| Compound | Theory | Interface energy [J m-2] |
|---|---|---|
| Si(100) covered by Ta2Si, with Pd segregated at the interface | r2SCAN | 1.15 |
| BeTe(110) covered by Cr3Si | r2SCAN | 2.35 |
| AlN(000-1) covered by Nb3Pb | r2SCAN | 2.14 |
| Ti3Pt on BAs(001) | r2SCAN | 0.45 |
| Si(100) covered by Mo3Si, with In segregated at the interface | r2SCAN | 1.54 |
| BAs(001) covered by Pt | r2SCAN | -0.42 |
| Ga2AsP(001) covered by Ir | r2SCAN | 0.90 |
| Si(111) covered by ScZn | r2SCAN | 0.03 |
| Tm on CdTe(001) | r2SCAN | -2.06 |